Computed values

Formula	Space group	Theory	Electronic heat capacity coefficient γ [mJ/(mol K²)]
ordered RhZn$_{0.5}$Mg$_{0.5}$	P4/mmm	PBEsol+DMFT	2.490
CoNi$_4$Cu$_3$	P1	PBEsol+DMFT	110.56